First-principles data

* SnTe₃Tl₄ (space group I4/mcm): DFT (PBE) net moment per formula unit 0.00 μB
* Tl4Sr3O5 (space group C2/m): DFT (r2SCAN) net moment per formula unit 0.00 μB
* PtRh₂Se₅ (space group C2/c): r2SCAN+rVV10 net moment per formula unit 0.00 μB
* FePdNi2 (space group Pmm2): DFT (PBEsol) (remark: another spin order may be lower) net moment per formula unit 4.61 μB
* MgCu2-type CePt₂: r2SCAN+rVV10 net moment per formula unit 1.0 μB
* CuFeF6 (space group P2/c): r2SCAN+U net moment per formula unit 0.00 μB
* Pt2Ni3 (space group C2/m): DFT (PBE) (remark: another spin order may be lower) net moment per formula unit 2.83 μB
* FeGeMn₂ (space group Ama2): DFT (PBE) (remark: another spin order may be lower) net moment per formula unit 4.91 μB
* PbSi₂SrTe₆Tl₂ (space group P3̄1c): r2SCAN+rVV10 net moment per formula unit 0.00 μB
* Cs₂In₅Ni₃Rb₂ (space group P3̄m1): DFT (r2SCAN) net moment per formula unit 0.00 μB
* Ni₂Pd₅ (space group I4/mmm): DFT (r2SCAN) net moment per formula unit 3.2 μB
* Ir2S3 (space group R-3c): r2SCAN+rVV10 net moment per formula unit 0.00 μB
* Ba₄O₁₀Pu₃ (space group I4/mmm): DFT (r2SCAN) net moment per formula unit 0.00 μB
* Fe₃Ge (space group Pm3̄m): DFT (PBEsol) net moment per formula unit 6.27 μB
* MnO₆Sc₂V (space group R3): DFT (PBEsol) (remark: other calculations of this phase find no net moment) net moment per formula unit 6.0 μB
* Co₂Cu (space group P3̄m1): DFT (PBEsol) (remark: other calculations of this phase find no net moment) net moment per formula unit 3.18 μB
* GeTe (space group R3̄m): DFT (r2SCAN) net moment per formula unit 0.00 μB
* Ge₂Pt (space group Fm3̄m): DFT (r2SCAN) net moment per formula unit 0.00 μB
* AuHTh (space group Cmcm): DFT (r2SCAN) net moment per formula unit 0.00 μB
* Pa₂RuSi₃ (space group P6/mmm): DFT (r2SCAN) net moment per formula unit 0.00 μB
* Ta2ReAu3 (space group P4/mmm): DFT (r2SCAN) net moment per formula unit 0.00 μB
* BrLiO₃ (space group P2₁3): DFT (r2SCAN) net moment per formula unit 0.00 μB
* I₈In₄KLa (space group I4̄): r2SCAN+rVV10 net moment per formula unit 0.00 μB
* Al₂Cu₂O₅ (space group P2/c): DFT (r2SCAN) net moment per formula unit 0.00 μB